Calculations on KCuMgS2 (space group P2/c) with r2SCAN meta-GGA yield an E(VB) − E(VB−1) of 0.04 eV.
Calculations on Ge5Sb3 (space group Pm-3m, No. 221) with HSEsol yield a bulk modulus K of 75 GPa.
Calculations on SrAgPb2Cl8 (space group P2/m, No. 10) with r²SCAN+rVV10 yield a Cl 3p-band center vs. E_F (occupied states) of -2.22 eV.
With HSE06 on a learned potential's paths, we obtain for oxygen diffusion via vacancies in M-type GdTaO4 (ion charge: -2, path: the easiest) an E_m of 0.66 eV.
Calculations on Co3Al9Si (space group P6_3/mmc, No. 194) with r2SCAN meta-GGA yield a ρ(300 K) of 16 μΩ-cm.
With r2SCAN meta-GGA, we obtain for LaNiCu11 (space group C2/m, No. 12) an average partial charge on lanthanum by Bader partitioning of 1.54 e, an average partial charge on nickel by Bader partitioning of -0.25 e and an average partial charge on copper by Bader partitioning of -0.12 e.
With r²SCAN+rVV10, we obtain for the (10-2) surface of C4H14F2N2O10P2U2 (space group P-1) (ending in OF over 2 H) a Δz of surface O (positive away from the slab center) of -0.72 angstrom and a Δz of surface F (positive away from the slab center) of 0.35 angstrom.
Calculations on the neutral V_N defect in Ba2GaGeN (space group P2_1/m, No. 11) (N-rich) with r²SCAN+rVV10 yield a formation energy before geometry optimization of 1.81 eV.